DFT results

r2SCAN meta-GGA run on BaCd(SeO₃)₂ (No. 62) finished: cell volume V (40 atoms) = 648.0 Å³
GFN1-xTB (tight binding) run on NbMoS2Se2 (P-6m2) finished: unit cell volume (6 atoms) = 105.6 Å³
r2SCAN+U run on BaSr₄Fe₅O₁₅ (No. 123) finished: unit-cell volume = 290.2 Å³, number of formula units Z = 1, volume per atom = 11.61 Å³
r2SCAN+SOC run on Rh2As (Fm-3m) finished: unit cell volume = 184.4 Å³, number of atoms in the cell = 12
DFT (PBE) run on α-silicon nitride finished: unit cell volume (28 atoms) = 301.8 Å³, volume per atom = 10.78 Å³
r2SCAN meta-GGA run on Hf₈N (No. 164) finished: conventional cell volume (9 atoms) = 182.4 Å³, volume per atom = 20.27 Å³
DFT (PBEsol) run on MnZnS₂ (No. 187) finished: unit cell volume (Z = 1) = 77.66 Å³, volume per atom = 19.41 Å³
TM run on LaTlInAsSe₄ (No. 10) finished: unit cell volume = 224.0 Å³, number of atoms in the cell = 8, volume per atom = 28.00 Å³
DFT (PBEsol) run on Na₃In₂CoO₆ (No. 12) finished: cell volume = 273.8 Å³, number of formula units Z = 2, volume per atom = 11.41 Å³
revTPSS run on TaNb3N4 (R-3m) finished: unit cell volume (hexagonal axes) = 256.4 Å³, number of formula units Z = 3
AM05 run on Zr₂RuB (No. 194) finished: cell volume = 127.2 Å³, number of atoms in the cell = 8
optPBE-vdW run on Ca2Al3Ga5 (C222) finished: volume of the unit cell = 410.0 Å³, number of formula units Z = 2, volume per atom = 20.50 Å³
r2SCAN+rVV10 run on SbS₂₄I₃ (No. 160) finished: unit-cell volume (hexagonal axes) = 2313 Å³, number of atoms in the cell = 84
r2SCAN meta-GGA run on Y₂RuIrAl (No. 44) finished: cell volume = 200.5 Å³, number of formula units Z = 2
r2SCAN0 run on AgAsSe2 (R-3m) finished: unit cell volume (hexagonal axes) = 256.2 Å³, number of atoms in the cell = 12
RPBE run on PbO (P4/nmm) (remark: it relaxed far from the starting structure) finished: cell volume V = 130.8 Å³, number of formula units Z = 2